Within PET-OMat-S (machine-learned potential), Zn2STe in P63mc is found to have a unit cell volume of 198.5 Å³ and a number of atoms in the cell of 8. Zr12As13 in R-3m was studied in DFT-r2SCAN, where its unit cell volume (hexagonal axes, Z = 6) equals 3075 Å³. Within HISS, CrCs2F5 in P4/mmm is found to have a unit cell volume (8 atoms) of 174.3 Å³. Ru5Co in Pmmm was studied in SevenNet-0 (machine-learned potential), where its unit cell volume equals 81.33 Å³, its number of formula units Z equals 1 and its volume per atom equals 13.56 Å³. Within PET-OMat-S (machine-learned potential), ZrY2P3 in Fmmm is found to have a unit cell volume (Z = 4) of 506.8 Å³. Within DFT-PBEsol, Pt5Se4 in P21/c is found to have a unit cell volume (Z = 2) of 330.6 Å³. Within MACE-MPA-0 (machine-learned potential), NbVBa2O6 in P4/mmm is found to have a unit cell volume (Z = 1) of 140.3 Å³ and a volume per atom of 14.03 Å³. Li4BaSb2 in R-3m was studied in PET-OMat-S (machine-learned potential), where its unit cell volume (hexagonal axes, Z = 3) equals 525.0 Å³. Within DFT-r2SCAN, GaZn2PN4 in I-4 is found to have a unit cell volume (16 atoms) of 169.5 Å³. CdZr in P4/nmm was studied in DFT-r2SCAN, where its unit cell volume (4 atoms) equals 87.24 Å³. LaPS in Pnma was studied in r2SCAN+rVV10, where its unit cell volume equals 553.2 Å³, its number of formula units Z equals 8 and its volume per atom equals 23.05 Å³. RuCr2BaO6 in Pnma was studied in r2SCAN+U, where its unit cell volume (Z = 8) equals 1122 Å³.